Calculated properties

According to r²SCAN, a chemically disordered alloy of In1.5Al2.5C3 (R-3m) has a mixing energy of 83.7 meV/atom, an interaction parameter of 0.625 eV per shared site, a density of 4.85 g/cm³ and a volume above Vegard's law of 1.0 %. At the r²SCAN level, a chemically disordered alloy of SrY1.5In0.5O4 (Pnma) shows a mixing energy of 11.6 meV/atom, an interaction parameter of 0.217 eV per shared site, a density of 5.68 g/cm³ and a volume above Vegard's law of 0.1 %. According to r²SCAN, a chemically disordered alloy of Np0.5Hf0.5N (Fm-3m) has a mixing energy of -4.2 meV/atom, an interaction parameter of -0.034 eV per shared site, a net spin moment of 0.85 μB/atom, a density of 13.92 g/cm³ and a volume above Vegard's law of -1.0 %. At the r2SCAN+rVV10 level, a chemically disordered alloy of Mo0.05Pt0.95Se2 (P-3m1) shows a mixing energy of 10.6 meV/atom, an interaction parameter of 0.666 eV per shared site, a net spin moment of 0.05 μB/atom, a density of 9.16 g/cm³ and a volume above Vegard's law of -0.7 %. According to r²SCAN, a chemically disordered alloy of Cu2Ti0.75La0.25In (Fm-3m) has a mixing energy of 36.2 meV/atom, an interaction parameter of 0.773 eV per shared site, a density of 8.03 g/cm³ and a volume above Vegard's law of 0.5 %. According to r²SCAN, a chemically disordered alloy of W3.75Cr1.25Si3 (I4/mcm) has a mixing energy of 1.1 meV/atom, an interaction parameter of 0.009 eV per shared site, a density of 12.54 g/cm³ and a volume above Vegard's law of 1.1 %. At the r²SCAN level, a chemically disordered alloy of Cu2ZnGeS3.583Se0.417 (I-42m) shows a mixing energy of 3.0 meV/atom, an interaction parameter of 0.065 eV per shared site, a density of 4.55 g/cm³ and a volume above Vegard's law of 0.0 %. According to r²SCAN, a random alloy of V0.733Nb0.267B (Cmcm) has a mixing energy of 56.4 meV/atom, an interaction parameter of 0.577 eV per shared site, a density of 6.25 g/cm³ and a volume above Vegard's law of 1.1 %. According to r²SCAN, a chemically disordered alloy of Mg0.875Zn0.125GeP2 (I-42d) has a mixing energy of 4.9 meV/atom, an interaction parameter of 0.178 eV per shared site, a density of 3.13 g/cm³ and a volume above Vegard's law of 0.0 %. At the r2SCAN+rVV10 level, a chemically disordered alloy of Cu2GeTe2.267Se0.733 (Imm2) shows a mixing energy of 10.4 meV/atom, an interaction parameter of 0.113 eV per shared site, a density of 6.04 g/cm³ and a volume above Vegard's law of 0.1 %. According to r²SCAN, a chemically disordered alloy of RhGa0.767In0.233 (Pm-3m) has a mixing energy of 32.3 meV/atom, an interaction parameter of 0.361 eV per shared site, a density of 10.67 g/cm³ and a volume above Vegard's law of 0.5 %. At the r²SCAN level, a random alloy of Ba0.619Pb0.381TiO3 (P4mm) shows a mixing energy of 3.5 meV/atom, an interaction parameter of 0.075 eV per shared site, a density of 6.65 g/cm³ and a volume above Vegard's law of -1.0 %. At the r2SCAN+U level, a chemically disordered alloy of BaMo0.2Zr0.8(PO4)2 (C2/m) shows a mixing energy of 0.9 meV/atom, an interaction parameter of 0.069 eV per shared site, a density of 3.90 g/cm³ and a volume above Vegard's law of 0.1 %. At the r²SCAN level, a random alloy of LaIn0.625Sc0.375O3 (Pnma) shows a mixing energy of 1.0 meV/atom, an interaction parameter of 0.021 eV per shared site, a density of 6.63 g/cm³ and a volume above Vegard's law of 0.0 %. According to r²SCAN, a chemically disordered alloy of Mg0.375Zn0.625GeAs2 (I-42d) has a mixing energy of 7.1 meV/atom, an interaction parameter of 0.122 eV per shared site, a density of 4.85 g/cm³ and a volume above Vegard's law of 0.0 %. At the r2SCAN+rVV10 level, a chemically disordered alloy of Mn0.5V1.5O5 (Pmmn) shows a mixing energy of 7.7 meV/atom, an interaction parameter of 0.144 eV per shared site, a density of 3.55 g/cm³ and a volume above Vegard's law of -0.2 %.